DFT results

According to PBEsol, PbSrTeO<sub>6</sub> [P312, #149] has a conventional cell volume (Z = 1) of 137.3 Å³. At the PBEsol level, VWNb<sub>2</sub>O<sub>8</sub> [Cmm2, #35] (remark: not the ground state) shows a conventional cell volume (24 atoms) of 265.2 Å³ and a volume per atom of 11.05 Å³.